When MoSi2 [P6222, #180] is calculated with r2SCANh, the magnetic moment is 0.00 μB/formula unit.